Compound, Symmetry, Theory, Remark, Result
ordered Ta0.25Nb0.75Zn2, P3m1, DFT (r2SCAN), -, width of the photon-energy range with hyperbolic dispersion 0.00 eV; avg. Im ε_inter for λ from 800 to 2500 nm 46
Cr3NiAg2Se8, R-3m, DFT (r2SCAN), -, centroid of the Ag-projected phonon DOS 99 cm^-1; centroid of the Ni-projected phonon DOS 199 cm^-1; centroid of the Cr-projected phonon DOS 211 cm^-1; centroid of the Se-projected phonon DOS 152 cm^-1
TlLuTe2, R-3m, r2SCAN+rVV10 and r2SCAN, -, frequency of the most intense IR-active phonon 107 cm^-1; absolute infrared intensity of the most intense band 476 km/mol; combined IR intensity of all vibrational modes 726 km/mol; highest polar longitudinal optical phonon frequency 160 cm^-1
MgHf2Rh4Zn, R-3m, DFT (r2SCAN), "metallic, and in good metals electrons carry most of the heat", bulk modulus divided by modulus of rigidity 2.31; longitudinal elastic wave velocity (vl) 5.03 km/s; transverse elastic wave velocity vt 2.63 km/s; mean acoustic wave velocity 2.95 km/s; Debye temperature θD 352 K; minimal lattice thermal conductivity (k_min) 0.92 W/(m·K)
ZnCuZr4, P4/mcc, DFT (r2SCAN), -, D_calc 7.01 g/cm3; decomposition energy ΔEd (compound minus competing phases) 21 meV per atom; cohesive energy 4.84 eV/atom; density of states at the Fermi level 1.19 per eV per atom
WZnPb2O6, I4/m, DFT (r2SCAN), doubtful, hole eff. mass (directional harmonic avg.) 0.651 m_e
PaAgRbTe3, P21/m, r2SCAN+rVV10, -, distance to the convex hull 30 meV per atom; cohesive energy 4.03 eV/atom; D_calc 6.24 g/cm3; E_form (SOC) -0.960 eV/atom
C6H8Cl2O4Pb2, P21/c, r2SCAN+rVV10, -, bulk modulus divided by modulus of rigidity 2.58; longitudinal elastic wave velocity (vl) 3.52 km/s; transverse elastic wave velocity vt 1.78 km/s; mean acoustic wave velocity 1.99 km/s; Debye temperature θD 266 K; minimal lattice thermal conductivity (k_min) 0.79 W/(m·K)